Calculated properties

Crystal; Space group; System; Theory; Remark; Result
Hf2RuPdBi2; I-42d; Bi vacancy; DD-RSH-CAM; further charges may be stable; "transition level above valence band (+1/0) 0.41 eV; transition level below conduction band (+1/0) 0.16 eV"
Mg2ZnO3; P-3m1; F on O's site, site 2d at 1/3 2/3 0.83, in the growth that favours it most; r2SCAN with HSE06 band edges; further charges may be stable; formation energy with Fermi level at valence band top (charge +1) -2.42 eV
intermetallic V6ZnGa2; P-1; -; DFT-r2SCAN; -; "shear modulus 68.5 GPa; Young's modulus 173 GPa; Poisson ratio 0.26; density 6.77 g/cm³; hydrostatic bulk modulus 118 GPa; universal anisotropy index 1.1"
amorphous Sb33Si25Te31Se11; -; -; r2SCAN+rVV10; a learned potential made the glass; "density 4.926 g/cm³; Young's modulus 25.619 GPa; mean coordination 2.879; mean bond length 2.641 Å; formation energy 0.005 eV/atom"
HgTeO3; P-1; -; DFT-HSE06; -; calculated band gap 3.6 eV
Au2GeS4Sr; I222; -; r2SCAN+rVV10; -; bulk modulus 36 GPa
Co(0001) on N-ended MoN(11−20) (δ-MoN structure); -; -; r2SCAN+rVV10; -; spacing 0.98 Å
Sr2SnS4 (strontium tin sulfide); Ama2; n-type carriers; HSE06 + spin-orbit coupling; -; "highest power factor over relaxation time (300 K) 2.4 ×10¹⁰ W/(m K² s); highest power factor over relaxation time (600 K) 5.4 ×10¹⁰ W/(m K² s); highest power factor over relaxation time (900 K) 7.3 ×10¹⁰ W/(m K² s)"
Zr2SnN (zirconium tin nitride); P63/mmc; -; Eliashberg theory (on r2SCAN's linear response, with PBEsol's spin-orbit correction); -; "product of λ and the phonons' mean square energy in r2SCAN, with any correction for spin-orbit coupling 508 meV²; logarithmic mean energy of the phonons that couple in r2SCAN, with any correction for spin-orbit coupling 22.6 meV"
Br2Dy2Ge; P-3m1; -; r2SCAN+rVV10 shifted to the HSE06 gap; 4f levels left out; "calculated onset above band gap 0.46 eV; onset of direct absorption at 10 per μm 0.93 eV; direct absorption at 589 nm 32 per μm; efficiency of an ideal solar cell 0.5 μm thick by direct absorption 7.5 %"
Mg2PtGaO6; R3; -; rev-vdW-DF2; -; density of states within about 0.4 eV of the Fermi level 0.441 states/eV per atom
intermetallic Ba3Pd2Zn4; C2/m; -; DFT-r2SCAN; -; "field gradient Vzz (Pd) 7.06 ×10²¹ V/m²; field gradient's asymmetry (Pd) 0.26; quadrupole coupling size (Pd) 113 MHz; highest NQR line (Pd) 33.4 MHz"